Computed values

Within PBEsol, monoclinic ordered PbZr0.5Ti0.5O3 (Pm) is found to have a volume of the conventional unit cell of 161.8 Å³ and a number of atoms in the cell of 10.
Within r2SCAN+rVV10, rhombohedral NiMgF6 (R-3) is found to have a volume of the conventional unit cell (hexagonal axes, Z = 3) of 255.6 Å³.
Within r²SCAN, Sc2Ni2Si (Immm) is found to have a unit cell volume (Z = 2) of 152.6 Å³.
cubic FeMn22C6 (Fm-3m) was studied in r²SCAN, where its cell volume V equals 1230 Å³ and its number of formula units Z equals 4.
Within r2SCAN+rVV10, Ba3FeUS6 (R-3c) is found to have a unit cell volume (hexagonal axes, 66 atoms) of 1684 Å³.
tetragonal ordered Ba0.5Ca0.5ZrO3 (P4/mmm) was studied in PBE, where its conventional cell volume equals 146.7 Å³ and its number of atoms in the cell equals 10.
zinc-blende GaN (F-43m) was studied in TPSS (remark: doubtful: the cell isn't fully relaxed), where its volume of the conventional unit cell equals 93.04 Å³ and its number of atoms in the cell equals 8.
Within MACE-MPA-0 (machine-learned potential), hexagonal Ru4GeSn (P-6m2) is found to have a cell volume V of 90.28 Å³, a number of formula units Z of 1 and a volume per atom of 15.05 Å³.
Within LDA, tetragonal SnSiO4 (I41md) is found to have a cell volume of 238.0 Å³ and a number of formula units Z of 4.
orthorhombic AlCuTi2 (Cmmm) was studied in EAM (force field), where its unit cell volume (Z = 2) equals 128.1 Å³.
cubic Mn3TlCs4Br12 (Im-3m) was studied in r2SCAN+U+rVV10, where its volume of the conventional unit cell equals 1311 Å³, its number of atoms in the cell equals 40 and its volume per atom equals 32.77 Å³.
Y2ScPt4Ga3 (P-4m2) was studied in r²SCAN, where its unit-cell volume equals 188.8 Å³ and its number of formula units Z equals 1.
Sc2Co3Ga (P63/mmc) was studied in r²SCAN, where its volume of the unit cell (Z = 4) equals 349.2 Å³.
Within r²SCAN, hexagonal WZrC2 (P63/mmc) is found to have a volume of the unit cell of 91.28 Å³, a number of formula units Z of 2 and a volume per atom of 11.41 Å³.
Within PBEsol, Cu2Ga2Te3S (C2) is found to have a cell volume V of 390.1 Å³ and a number of atoms in the cell of 16.
Within r²SCAN, hexagonal BaHOCl (P63mc) is found to have a cell volume V (Z = 2) of 175.5 Å³.
Within PBEsol, orthorhombic PbB2CGe (Ima2) is found to have a unit-cell volume of 314.3 Å³ and a number of formula units Z of 4.
orthorhombic ZnPt2Ca2 (Immm) was studied in PBEsol, where its volume of the conventional unit cell equals 204.2 Å³ and its number of atoms in the cell equals 10.
Within r²SCAN, trigonal Nb4Li3KO8 (P-3m1) is found to have a volume of the conventional unit cell of 164.5 Å³ and a number of formula units Z of 1.
Within r2SCAN+rVV10, MgScPtAu (F-43m) is found to have a volume of the unit cell of 277.4 Å³ and a number of atoms in the cell of 16.
rhombohedral ZnCd3TeSe3 (R3m) was studied in PBE, where its unit cell volume (hexagonal axes) equals 712.9 Å³ and its number of formula units Z equals 3.
HfTiNbN3 (I4mm) was studied in r²SCAN, where its volume of the unit cell (12 atoms) equals 129.2 Å³.
orthorhombic NiYbH (Cmcm) was studied in PBE, where its unit cell volume (Z = 4) equals 169.9 Å³.
rhombohedral AlZn2AgLa4 (R-3m) was studied in PET-MAD-S 1.6 (machine-learned potential), where its volume of the unit cell (hexagonal axes) equals 648.8 Å³, its number of atoms in the cell equals 24 and its volume per atom equals 27.03 Å³.